{"compound": "tetragonal BaTe3(101)/tetragonal LaCuOS(101)", "method": "r²SCAN+rVV10 with HSE06 band edges", "VBM of BaTe3 relative to LaCuOS [eV]": -0.414, "CBM of BaTe3 relative to LaCuOS [eV]": -1.89}